Al$_{2}$AuBa$_{2}$ [C2/c] by DFT (r2SCAN) → theoretical electronic band gap 0.00 eV
C$_{8}$H$_{14}$CuN$_{4}$O$_{6}$ [P2$_{1}$] by hybrid DFT (HSE06) → theoretical electronic band gap 4.17 eV
Ta$_{4}$Ti$_{3}$Ba$_{2}$O$_{18}$ [P2$_{1}$/c] by hybrid DFT (HSE06) → theoretical electronic band gap 4.56 eV
FeSrO$_{2}$Br [C2/m] by hybrid DFT (HSE06) → theoretical electronic band gap 3.64 eV
CrSeS [P-3m1] by r2SCAN+rVV10 → theoretical electronic band gap 0.35 eV
K$_{4}$IO$_{6}$ [R-3c] by hybrid DFT (HSE06) → theoretical electronic band gap 0.76 eV
TbNd$_{2}$Tl$_{3}$Te$_{6}$ [C2/m] by hybrid DFT (HSE06) (remark: 4f levels left out) → theoretical electronic band gap 0.93 eV
Sn$_{2}$Pb$_{2}$Te$_{2}$SSe [Cm] by r2SCANh → theoretical electronic band gap 0.85 eV
cinnabar (HgS) [P3221], +4.5% shear strain between [1-100] and [11-20] by QSGW → theoretical electronic band gap 3.02 eV; vs observed: unstrained HgS (α (cinnabar, hexagonal), P3121): band gap = 2.0 eV
Fr2CuTaS4 [Fddd] by r2SCAN+rVV10 → theoretical electronic band gap 2.26 eV
MgKPCl$_{6}$ [P312], +3.6% biaxial strain in the (10-10) plane, other dimensions held by hybrid DFT (HSE06) → theoretical electronic band gap 4.16 eV
GaPd$_{2}$Ti$_{2}$Sb [I-42d] by hybrid DFT (HSE06) → theoretical electronic band gap 0.82 eV
Ti4ZrS5Se5 [P3m1] by MN15-L → theoretical electronic band gap 0.00 eV
HfSn2PtS8 [P3m1], +3.6% biaxial strain in the (0001) plane, other dimensions held by TM → theoretical electronic band gap 0.80 eV
SnIn$_{5}$Sb$_{3}$Te [P1] by r2SCAN+rVV10 (remark: without spin-orbit coupling) → theoretical electronic band gap 0.08 eV
Cu$_{5}$Ge [Cmmm] by hybrid DFT (HSE06) → theoretical electronic band gap 0.00 eV